Within rev-vdW-DF2, Ca4BiO3 [P63/mmc] is found to have a cell volume (Z = 2) of 277.6 Å³ and a volume per atom of 17.35 Å³.

Within r2SCAN, LiPbSb [P4/nmm] is found to have a cell volume of 155.7 Å³ and a number of atoms in the cell of 6.

Within MACE-MPA-0+D3(BJ) (machine-learned potential), Al1 As5 In4 [Cm, no. 8] is found to have a cell volume (20 atoms) of 547.3 Å³.

Br5 Hg5 Sb2 [P-1, no. 2] was studied in r2SCAN+rVV10, where its cell volume equals 361.6 Å³, its number of atoms in the cell equals 12 and its volume per atom equals 30.13 Å³.

CrBr<sub>2</sub>·2H<sub>2</sub>O [C2/m, no. 12] was studied in r2SCAN+U+rVV10, where its cell volume (18 atoms) equals 251.3 Å³.

Within PBE, Al2 Ga1 Sb3 [P3m1, no. 156] is found to have a cell volume of 181.0 Å³ and a number of formula units Z of 1.

Within PBE, Ge1 O8 Si1 Sn2 [Immm, no. 71] is found to have a cell volume of 256.3 Å³, a number of atoms in the cell of 24 and a volume per atom of 10.68 Å³.

Within HSE06, Al1 Y2 Zn1 [Amm2, no. 38] is found to have a cell volume of 194.8 Å³ and a number of atoms in the cell of 8.

Within LDA, orthorhombic mercuric oxide is found to have a cell volume of 114.3 Å³, a number of atoms in the cell of 8 and a volume per atom of 14.29 Å³.

O8 Ti1 V2 W1 [Pm, no. 6] was studied in MACE-MPA-0 (machine-learned potential), where its cell volume (12 atoms) equals 134.0 Å³.

Li1 P1 Se4 Zn1 [I-4, no. 82] was studied in PBEsol, where its cell volume (14 atoms) equals 338.9 Å³.

Within PBEsol, SnSi2 [P6/mmm] is found to have a cell volume (Z = 1) of 57.93 Å³ and a volume per atom of 19.31 Å³.

Within r2SCAN, In2 N3 Sc1 [P-3m1, no. 164] is found to have a cell volume (Z = 1) of 73.60 Å³ and a volume per atom of 12.27 Å³.

Within r2SCAN, Al1 Cr3 Y2 [R-3m, no. 166] (remark: doubtful: a missing or small moment may come from starting with too little spin, or none) is found to have a cell volume (hexagonal axes) of 311.6 Å³ and a number of formula units Z of 3.

Mn1 Nb1 [Pm-3m, no. 221] was studied in LDA, where its cell volume equals 27.40 Å³, its number of atoms in the cell equals 2 and its volume per atom equals 13.70 Å³.

Within PBEsol, C3 Mo2 Ti2 [R3m, no. 160] is found to have a cell volume (hexagonal axes, Z = 3) of 232.9 Å³.